Calculated properties

Formula	Space group	System	Functional	Result
orthorhombic BaTeS₃	Pnma, No. 62	S 2p core-level photoemission, reference: 2H-TaS2, in space group 194	r2SCAN meta-GGA	binding energy with respect to the top of the valence band 160.52 eV; BE shift -0.29 eV; initial-state component of the XPS chemical shift -0.72 eV; screening contribution to the core-level shift 0.43 eV
kesterite ZnCu₂GeS₄	I-4, No. 82	Ge 3d5/2 core-level photoemission	HSE06 hybrid DFT	binding energy with respect to the top of the valence band 30.06 eV